Simulation summary

At the r²SCAN level, defect chalcopyrite MnGa<sub>2</sub>S<sub>4</sub> shows a bulk modulus of 45 GPa. At the r²SCAN level, tetragonal ZnSi<sub>3</sub>C<sub>2</sub>N<sub>2</sub> (space group P-4m2) shows a bulk modulus of 223 GPa. According to PET-OMat-S (machine-learned potential), NbPdGeSi (space group Pmn21) has a bulk modulus of 138 GPa. At the PBEsol level, Fe2Pd3CuAl6 (space group P-3m1) shows a bulk modulus of 157 GPa. At the r2SCAN+U level, rhombohedral AuCrF<sub>6</sub> (space group R-3) shows a bulk modulus of 47 GPa. According to r²SCAN, CaLaCuS3 (space group Pnma) has a bulk modulus of 70 GPa. At the r²SCAN level, tetragonal Zr<sub>2</sub>Ti<sub>2</sub>GeSi (space group P4mm) shows a bulk modulus of 132 GPa. According to r²SCAN, hexagonal SrNi<sub>2</sub>Al<sub>9</sub> (space group P6/mmm) has a bulk modulus of 88 GPa. According to Stillinger-Weber (force field), trigonal Zn<sub>4</sub>S<sub>2</sub>SeTe (space group P3m1) has a bulk modulus of 97 GPa. At the r2SCAN+D3(BJ) level, LaBr3 (space group R-3) (on the lattice of YBr3) shows a bulk modulus of 17 GPa. According to PET-MAD-S 1.6 (machine-learned potential), tetragonal Ta<sub>4</sub>Pt<sub>5</sub>Pd (space group P4/mmm) has a bulk modulus of 220 GPa. According to r2SCAN+rVV10, orthorhombic Ca<sub>2</sub>GeSe<sub>3</sub> (space group Immm) has a bulk modulus of 57 GPa. At the r²SCAN level, hexagonal La<sub>3</sub>IrAl<sub>3</sub>Sn<sub>2</sub> (space group P-62m) shows a bulk modulus of 73 GPa. According to r2SCAN+U, MnGa2WO8 (space group Cmmm) has a bulk modulus of 207 GPa. At the r²SCAN level, monoclinic Ca<sub>2</sub>Ag<sub>7</sub>Al<sub>3</sub> (space group P2/m) shows a bulk modulus of 78 GPa. At the r²SCAN level, rhombohedral InCmO<sub>3</sub> (space group R3c) shows a bulk modulus of 137 GPa. At the r²SCAN level, Sc2Ni3Pt3 (space group Pmmm) shows a bulk modulus of 187 GPa. According to r²SCAN, hexagonal Sc<sub>3</sub>CoGa<sub>3</sub>Ge<sub>2</sub> (space group P-62m) has a bulk modulus of 107 GPa. At the r²SCAN level, tetragonal Sc<sub>4</sub>Mg<sub>3</sub>Pt (space group P4/mmm) shows a bulk modulus of 62 GPa. According to r²SCAN, tetragonal Zr<sub>2</sub>Pt (space group I4/mcm) has a bulk modulus of 148 GPa. According to r²SCAN, hexagonal Gd<sub>3</sub>CuGeS<sub>7</sub> (space group P6<sub>3</sub>) has a bulk modulus of 69 GPa. At the r²SCAN level, orthorhombic Hf<sub>4</sub>BN<sub>2</sub> (space group Cmcm) shows a bulk modulus of 219 GPa. According to r²SCAN, cubic MgRu<sub>4</sub>Sb<sub>12</sub> (space group Im-3) has a bulk modulus of 98 GPa. At the r²SCAN level, UMoO6 (uranyl molybdate) (space group P2_1/c) shows a bulk modulus of 18 GPa.